| Crystal | Symmetry | Case | Theory | Result |
|---|---|---|---|---|
| Sr2Rh3Ir | R-3m | (0001) surface, ending in half a plane of Ir over Sr | DFT (r2SCAN) | mean of the two principal surface stresses (tension positive) 1.8 N/m |
| S6 Ti1 Zr1 | Pm | - | r2SCAN+D3(BJ) | average volume per atom 20 Å³/atom |
| Ag1 Co3 Pt2 Sb6 | R-3 | - | PET-OMat-S (machine-learned potential) | softest optical mode frequency at q = 0 (negative if unstable) 70.11 1/cm |
| Ga3 La1 Ni1 | I4mm | - | vdW-DF2 | average volume per atom 21 Å³/atom |